compound  symmetry  method  volume [Å³/atom]
V3MnPd12  P4/mmm  r²SCAN  15